Simulation summary

Crystal	Space group	Method	Result
La-Pd-Cu compound La4PdCu3	Pmm2	r2SCAN	mean atoms-in-molecules (AIM) charge on La 1.20 e; mean atoms-in-molecules (AIM) charge on Pd -1.46 e; mean atoms-in-molecules (AIM) charge on Cu -1.11 e
MgH2F6	C2/c	r2SCAN	mean atoms-in-molecules (AIM) charge on Mg 1.81 e; mean atoms-in-molecules (AIM) charge on H 0.76 e; mean atoms-in-molecules (AIM) charge on F -0.55 e